Calculated properties

- SrLaIr [P3m1, No. 156], Ce-for-La substitution (CeLa), 1/9 substitution: DFT-PBEsol substitution energy 0.3 eV
- Ga6P2AsSb3 [P3m1, No. 156], Si-for-Sb substitution (SiSb) (site 2 of 3), 1/9 substitution: vdW-DF (remark: doubtful: it includes the strain energy of another functional's geometry) substitution energy 0.5 eV
- FrRbCu2Te2 [Cm, No. 8], Ag-for-Cu substitution (AgCu) (site 1 of 2), 1/12 substitution: TM (remark: doubtful: it includes the strain energy of another functional's geometry) substitution energy 0.1 eV
- La2Cu4Ge3As [P4mm, No. 99], Bi-for-Ge substitution (BiGe) (site 1 of 3), 1/9 substitution: SG4 (remark: doubtful: it includes the strain energy of another functional's geometry) substitution energy 1.1 eV